Simulation summary

nickel niobium sulfide NiNb3S6 in P6322, (0001) slab, Ni-terminated, with 3 S beneath by DFT (r2SCAN) => work function φ 4.10 eV
intermetallic Y5Tl3 (10-10) surface in P63/mcm, YTl-terminated, with Y beneath by DFT (r2SCAN) => work function φ 3.54 eV
intermetallic ZrMoAl6 (1 0 1) surface in P4/mmm by DFT (r2SCAN) => work function φ 4.27 eV
HfWO4, (100) film, about 10 Å thick ({110} on the underlying tetragonal axes), with Se for the outermost O by DFT (LDA) => work function φ 5.41 eV